Calculations on Rb3K7Cd3O8 (Cm) with r2SCAN yield a net magnetization of 0.00 μ_B/atom.
Calculations on ordered K0.4Na0.6N3 (#12) with r2SCAN+rVV10 yield a net magnetization of 0.00 μ_B/atom.
With PBEsol, we obtain for Lu2YFe3Al3 (R-3m) (remark: the magnetic order is undecided) a net magnetization of 0.00 μ_B/atom.
Calculations on FeRuO3 (#7) with r2SCAN+U yield a net magnetization of 0.20 μ_B/atom.
With r2SCAN, we obtain for LaEuAl2O6 (#225) a net magnetization of 0.60 μ_B/atom.
With r2SCAN, we obtain for Li10Sc3TeI17 (#120) a net magnetization of 0.00 μ_B/atom.
Calculations on NpPt (Cmcm) with r2SCAN yield a net magnetization of 0.00 μ_B/atom.
With r2SCAN, we obtain for SrGeO3 (P63/mmc) a net magnetization of 0.00 μ_B/atom.
With r2SCAN+rVV10, we obtain for LaTcOsGe2 (I-4m2) (remark: the magnetic order is undecided) a net magnetization of 0.06 μ_B/atom.
Calculations on Ca3NTe (#221) with PBE yield a net magnetization of 0.00 μ_B/atom.
Calculations on Cs2Au3S2F (#166) with PBE yield a net magnetization of 0.00 μ_B/atom.
With PBE, we obtain for VCoP (#62) a net magnetization of 0.00 μ_B/atom.
With r2SCAN+rVV10, we obtain for NiCoV2O6 (#1) a net magnetization of 0.30 μ_B/atom.
Calculations on LiNdS2 (#129) with r2SCAN (remark: 4f moments left out) yield a net magnetization of 0.00 μ_B/atom.
Calculations on LiScTe2 (#164) with r2SCAN+rVV10 yield a net magnetization of 0.00 μ_B/atom.
Calculations on RbTlZrCl6 (F-43m) with r2SCAN yield a net magnetization of 0.00 μ_B/atom.
With PBEsol, we obtain for YMg2Ru2 (#139) a net magnetization of 0.00 μ_B/atom.
Calculations on Ge(SeO3)2 (#14) with PBE yield a net magnetization of 0.00 μ_B/atom.
With r2SCAN, we obtain for Tl3CrO3 (#176) a net magnetization of 0.00 μ_B/atom.
Calculations on Sr3Cu2O6 (#139) with r2SCAN yield a net magnetization of 0.00 μ_B/atom.
With r2SCAN+rVV10, we obtain for Li7Pt4Bi4 (#215) a net magnetization of 0.00 μ_B/atom.
With PBE, we obtain for NH4Br (ammonium bromide) (#129) a net magnetization of 0.00 μ_B/atom.
With r2SCAN+rVV10, we obtain for PdSnSe (#198) a net magnetization of 0.00 μ_B/atom.
Calculations on Sr2Fe2O5 (#65) with HSE06 yield a net magnetization of 0.00 μ_B/atom.